Calculated properties

With r²SCAN, we obtain for LaRuAl4Ge2 (P4/mmm) an avg. Im ε<sub>inter</sub> for λ from 800 to 2500 nm of 36. Calculations on F-43m ZnTe(111)B on P63/mmc MoSe2(0001), fit 2 with r2SCAN+rVV10 with HSE06 band edges yield an E<sub>v</sub>(ZnTe) - E<sub>v</sub>(MoSe<sub>2</sub>) of 0.797 eV and an E<sub>c</sub>(ZnTe) - E<sub>c</sub>(MoSe<sub>2</sub>) of 1.43 eV. Calculations on Rb<sub>3</sub>AgS<sub>2</sub> (Ibam, No. 72) with r2SCAN+rVV10 yield an energy above the hull (EAH) of 58 meV atom⁻¹, a cohesive energy per atom of 2.94 eV per atom and a crystallographic density D<sub>x</sub> of 3.39 g/cc. With r2SCAN + SOC, we obtain for holes in HgGa4P4Se (R3m) (remark: The undoped crystal's own electrons and holes change the coefficient by 10 μV/K or more up to 10¹⁸ per cm³ at 900 K, and the second set's often at heavier doping and lower temperature too. Those values hang on the gap, and on giving electrons and holes the same relaxation time. r2SCAN usually makes a gap too narrow. HSE06 gives these bands a gap of 1.53 eV) a Seebeck coefficient α for a doping density of 1e+18/cm³ at 600 K of 542 μV K⁻¹, a Seebeck coefficient α for a doping density of 1e+19/cm³ at 600 K of 346 μV K⁻¹, a Seebeck coefficient α for a doping density of 1e+20/cm³ at 600 K of 172 μV K⁻¹ and a Seebeck coefficient α for a doping density of 1e+21/cm³ at 600 K of 65 μV K⁻¹. With r²SCAN, we obtain for KBiTeO6 (P312) a bulk elastic modulus of 50 GPa. Calculations on a dilute Mg solute in famatinite-type Cu<sub>3</sub>AsSe<sub>4</sub> with r²SCAN (remark: it replaces As; with a chemical potential of -0.28 eV for the replaced atom) yield a solution energy relative to the elemental solute of -2.47 eV. Calculations on La<sub>4</sub>TiO<sub>4</sub>Se<sub>4</sub> (C2/m, No. 12) with r²SCAN yield a bulk-to-shear modulus ratio of 1.89, a P-wave velocity V<sub>P</sub> of 4.57 km s⁻¹, a speed of sound (transverse waves) of 2.55 km s⁻¹, an average sound velocity of 2.83 km s⁻¹, a Debye temperature of 301 K and a κ<sub>L</sub>,min of 0.68 W/mK. With r²SCAN, we obtain for Fe<sub>2</sub>Sb<sub>3</sub>Se (Pm, No. 6) an average Bader volume per Fe atom of 12.6 Å³, an average Bader volume per Sb atom of 24.3 Å³ and an average Bader volume per Se atom of 22.7 Å³. With r²SCAN, we obtain for the Cs<sub>2</sub>LuGaO<sub>4</sub>(112) surface (I-4, No. 82) a surface energy per unit area of 0.75 J/m^2. Calculations on TiNb(PO<sub>4</sub>)<sub>3</sub> (R3c, No. 161) with r²SCAN yield an energy above the hull (EAH) of 0.0 meV atom⁻¹, a cohesive energy per atom of 5.96 eV per atom and a crystallographic density D<sub>x</sub> of 2.99 g/cc. With r2SCAN+rVV10, we obtain for MnGe<sub>2</sub>Se<sub>4</sub> (P2<sub>1</sub>/m, No. 11) a maximum local magnetic moment of 4.33 μ_B, a μ_0M_s of 0.00 T and an energy change from FM to the most stable non-FM ordering of -20 meV per magnetic atom. Calculations on SrCaCu (Cmcm, No. 63) with r²SCAN yield an elastic constant C<sub>44</sub> of 17.3 GPa, an elastic constant C<sub>55</sub> of 8.0 GPa and an elastic constant C<sub>66</sub> of 16.0 GPa.